Simulation summary

| formula | space group | method | result |
|---|---|---|---|
| AlScY₂O₆ | P4/mmm, no. 123 | MACE-MPA-0 (machine-learned potential) | unit cell volume (10 atoms) 116.3 Å³ |
| ordered Hg₀.₆Zn₀.₄Te | Imm2, no. 44 | r2SCAN+D4 | unit cell volume (20 atoms) 641.6 Å³; volume per atom 32.08 Å³ |
| SnZrS₄ | Cm, no. 8 | PET-OMat-S+D3(BJ) (machine-learned potential) | unit cell volume (Z = 2) 268.3 Å³ |
| Mg2SSe | P-4m2 | RPBE+D3 | unit cell volume 96.70 Å³; number of atoms in the cell 4; volume per atom 24.17 Å³ |
| GaAgMgBa | R3m, no. 160 | PET-OMAD-S (machine-learned potential) | unit cell volume (hexagonal axes, Z = 3) 331.0 Å³; volume per atom 27.59 Å³ |
| ZrNb₄C₄ | I4/m, no. 87 | PBEsol | unit cell volume 225.4 Å³; number of atoms in the cell 18; volume per atom 12.52 Å³ |
| Cu₄Li₂₂O₁₃ | I4/m, no. 87 | r2SCAN | unit cell volume (78 atoms) 701.2 Å³ |
| ordered Sn₀.₅Ge₀.₂₅Si₀.₂₅ | I-42d, no. 122 | PBEsol | unit cell volume 443.6 Å³; number of atoms in the cell 16; volume per atom 27.72 Å³ |
| Mg6ReO8 | Fm-3m | r2SCAN | unit cell volume (Z = 4) 611.4 Å³ |
| W₂SeTe₃ | P3m1, no. 156 | rev-vdW-DF2 | unit cell volume 144.9 Å³; number of formula units Z 1 |
| Sn₂La₂ZnMg | Immm, no. 71 | PET-OMat-S (machine-learned potential) | unit cell volume (12 atoms) 333.5 Å³ |
| YCuO3 | Pnma | r2SCAN+U | unit cell volume 226.2 Å³; number of formula units Z 4; volume per atom 11.31 Å³ |
| Zr₂S₃Te | Pmn2₁, no. 31 | rev-vdW-DF2 | unit cell volume 294.7 Å³; number of formula units Z 2; volume per atom 24.56 Å³ |
| Hf2Pt2GaBi | Pmm2 | PBEsol | unit cell volume (Z = 1) 123.4 Å³; volume per atom 20.57 Å³ |
| Ag₂YLa | P4/mmm, no. 123 | PBEsol | unit cell volume (Z = 1) 98.44 Å³ |
| Mg4Ir7As6 | Im-3m | r2SCAN | unit cell volume (34 atoms) 534.5 Å³; volume per atom 15.72 Å³ |
| Ba2AgSb | Fm-3m | PET-OMat-S (machine-learned potential) | unit cell volume 590.7 Å³; number of atoms in the cell 16 |
| FeLi₃N₂ | Ia-3, no. 206 | r2SCAN | unit cell volume (96 atoms) 860.2 Å³; volume per atom 8.960 Å³ |
| CrLuF₅ | C2/c, no. 15 | r2SCAN+U+rVV10 | unit cell volume (Z = 4) 439.3 Å³ |
| Al₂IrRu₃Ti₂ | I-4m2, no. 119 | r2SCAN+SOC | unit cell volume (16 atoms) 221.8 Å³; volume per atom 13.86 Å³ |
| SnInCu₂Pt₂ | I4mm, no. 107 | MACE-MPA-0 (machine-learned potential) | unit cell volume (12 atoms) 206.9 Å³; volume per atom 17.24 Å³ |
| Mo₂SSe₃ | P3m1, no. 156 | PBE+D3(BJ) | unit cell volume 114.5 Å³; number of formula units Z 1 |
| Ir₃Cr | P6₃/mmc, no. 194 | r2SCAN | unit cell volume 109.4 Å³; number of formula units Z 2; volume per atom 13.68 Å³ |
| ICl | P2₁/c, no. 14 | r2SCAN+rVV10 | unit cell volume 533.4 Å³; number of formula units Z 8; volume per atom 33.34 Å³ |